Q: What does N12 give for hexagonal RhAuS₂ (P6₃/mmc)?
A: The volume of the unit cell (8 atoms) is 148.3 Å³.

Task: estimate the r²SCAN result for cubic GaRuNiV (F4̄3m).
Answer: unit-cell volume (16 atoms) 205.1 Å³ and volume per atom 12.82 Å³

Q: What does r²SCAN+rVV10 give for Cs2P2Se6 (Immm)?
A: The cell volume (20 atoms) is 644.2 Å³.

Q: What does r²SCAN give for monoclinic SnZn₃F₈ (Cm)?
A: The unit-cell volume is 372.2 Å³, the number of atoms in the cell is 24 and the volume per atom is 15.51 Å³.

Task: estimate the r²SCANh result for 2H-SiC.
Answer: unit cell volume 41.12 Å³, number of formula units Z 2 and volume per atom 10.28 Å³

Task: estimate the r²SCANh result for Ti7Ta4O24 (Pmmm).
Answer: volume of the unit cell 386.4 Å³ and number of atoms in the cell 35

Q: What does r²SCAN+U+rVV10 give for triclinic C₇H₉CoNO₇ (P1̄)?
A: The cell volume is 434.5 Å³ and the number of atoms in the cell is 50.

Q: What does r²SCAN+rVV10 give for orthorhombic RuBr₃Cl (Cmcm)?
A: The volume of the conventional unit cell (Z = 4) is 525.4 Å³ and the volume per atom is 26.27 Å³.

Q: What does r²SCAN give for orthorhombic VCs₂I₃F (Immm)?
A: The conventional cell volume (14 atoms) is 520.8 Å³.

Q: What does r²SCAN give for triclinic Ir₃CoCr (P1̄)?
A: The unit cell volume (10 atoms) is 132.9 Å³ and the volume per atom is 13.29 Å³.

Task: estimate the PBE+D3(BJ) result for GeSn5N8 (Pm).
Answer: volume of the conventional unit cell 223.7 Å³ and number of atoms in the cell 14

Q: What does r²SCAN give for tetragonal AgK₅S₂ (I4/mcm)?
A: The cell volume (Z = 4) is 1161 Å³.

Task: estimate the GGA-PBEsol result for tetragonal Al₂Nb (I4/mmm).
Answer: conventional cell volume (6 atoms) 96.75 Å³

Task: estimate the PET-OMat-S (machine-learned potential) result for cubic AgPt₄Y (F4̄3m).
Answer: cell volume 434.2 Å³ and number of atoms in the cell 24

Task: estimate the HSE result for Pt2Co3Cu3 (C222) (remark: doubtful: the cell isn't fully relaxed).
Answer: cell volume (16 atoms) 210.7 Å³

Q: What does GGA-PBEsol give for tetragonal AlCu₃S₄ (I4̄2m)?
A: The unit cell volume is 280.7 Å³ and the number of formula units Z is 2.

Q: What does revPBE+D3(BJ) give for Rb2AgInBrCl5 (I4mm)?
A: The unit-cell volume is 587.1 Å³, the number of formula units Z is 2 and the volume per atom is 29.36 Å³.

Task: estimate the r²SCAN result for orthorhombic Hg₄Sc₃C (Immm).
Answer: unit cell volume (16 atoms) 317.1 Å³

Q: What does r²SCAN+rVV10 give for Sb4Se5S (P-3m1)?
A: The volume of the unit cell (10 atoms) is 267.5 Å³ and the volume per atom is 26.75 Å³.

Task: estimate the r²SCAN+rVV10 result for monoclinic GdK₃I₆ (P2₁/c).
Answer: cell volume (20 atoms) 854.4 Å³ and volume per atom 42.72 Å³

Q: What does BEEF-vdW give for rhombohedral Zr₃N₄ (R3̄m)?
A: The unit-cell volume (hexagonal axes) is 262.4 Å³, the number of formula units Z is 3 and the volume per atom is 12.50 Å³.

Task: estimate the PET-MAD-S 1.6 (machine-learned potential) result for rhombohedral Al₄GaP₄As (R3m).
Answer: volume of the conventional unit cell (hexagonal axes) 627.8 Å³ and number of atoms in the cell 30

Task: estimate the mBEEF result for Ga3BN4 (P-43m).
Answer: cell volume (8 atoms) 78.41 Å³ and volume per atom 9.802 Å³

Task: estimate the r²SCAN result for orthorhombic Zn₂Ni₅B₂ (Cmce).
Answer: unit cell volume 365.0 Å³ and number of atoms in the cell 36